DFT results

Formula	Symmetry	Method	Result
Sc2SnSe3S	Cm	r2SCAN+SOC	cell volume (Z = 2) 363.3 Å³
Ni3Pt4	R3	DFT (PBEsol)	cell volume (hexagonal axes, Z = 3) 278.0 Å³; volume per atom 13.24 Å³
PTe	I4/mmm	DFT-LDA	cell volume (Z = 4) 196.4 Å³
Ga2AlBP4	R3m	DFT (PBEsol)	cell volume (hexagonal axes, Z = 3) 432.4 Å³
La3NiGeS7	P1	r2SCAN meta-GGA	cell volume (24 atoms) 549.8 Å³
Ba2CuSn2F14	C2/c	r2SCAN meta-GGA	cell volume (76 atoms) 1167 Å³; volume per atom 15.36 Å³
GeSe2	P4_12_12	r2SCAN-L	cell volume (Z = 4) 334.9 Å³; volume per atom 27.91 Å³
TaReMoP3	P-6	PET-OMAD-S (machine-learned potential)	cell volume (6 atoms) 86.31 Å³; volume per atom 14.38 Å³
TaSi3CGe3	Pmm2	GFN1-xTB (tight binding)	cell volume 154.6 Å³; number of formula units Z 1
Ca3Cu12NiO16	Fmm2	HSE06 hybrid DFT	cell volume 1372 Å³; number of formula units Z 4
Ag2InN2I	I-4m2	SevenNet-0 (machine-learned potential)	cell volume (Z = 2) 218.5 Å³
MoAl4	R-3m	r2SCAN+SOC	cell volume (hexagonal axes) 237.8 Å³; number of formula units Z 3
BaInAu2Zn	I-4m2	DFT (PBEsol)	cell volume 238.7 Å³; number of formula units Z 2; volume per atom 23.87 Å³
Ge3Si6C	R3m	HSE06 hybrid DFT	cell volume (hexagonal axes) 565.7 Å³; number of atoms in the cell 30
Hf3Co2Si3	Cmcm	SevenNet-l3i5 (machine-learned potential)	cell volume (Z = 4) 487.0 Å³
ZrRuN2	R-3m	DFT (PBEsol)	cell volume (hexagonal axes, 12 atoms) 124.0 Å³
Cd3PbSe4	Amm2	PET-OMat-S (machine-learned potential)	cell volume (Z = 2) 519.6 Å³; volume per atom 32.47 Å³
GaAl3N2P2	P3m1	WC	cell volume 123.1 Å³; number of formula units Z 1
YVO4	I4_1/amd	r2SCAN meta-GGA	cell volume (24 atoms) 319.7 Å³; volume per atom 13.32 Å³
Hf3CuGa3	C2/m	r2SCAN meta-GGA	cell volume 486.6 Å³; number of formula units Z 4
K3Cu3P2	R-3m	r2SCAN meta-GGA	cell volume (hexagonal axes) 556.6 Å³; number of atoms in the cell 24
YPd4Cu6Au2	Immm	r2SCAN meta-GGA	cell volume (Z = 2) 379.9 Å³; volume per atom 14.61 Å³
TiTaVN3	C2	DFT (PBEsol)	cell volume (12 atoms) 114.0 Å³
chalcopyrite AgInTe2	-	PET-MAD-S 1.6 (machine-learned potential)	cell volume 544.9 Å³; number of formula units Z 4